TaMn2Ga5 [I4/mmm] / r2SCAN with spin–orbit coupling / orbital moment of Ta for c-axis magnetisation -0.007 Bohr magnetons